Calculated properties

compound & method & remark & Cahill-Pohl minimum thermal conductivity at 300 K [W m-1 K-1] & Cahill–Pohl κ$_{min}$ in the high-temperature limit [W m-1 K-1] & longitudinal acoustic (LA) sound velocity v$_{LA}$ [km s⁻¹] & shear wave velocity [km s⁻¹] \\
\hline
amorphous Ge–Se (42 at.% Ge and 58 at.% Se) & r2SCAN+rVV10 & a learned potential made the glass; its conductivities tend to be high & 0.31 & 0.32 & 2.51 & 1.39 \\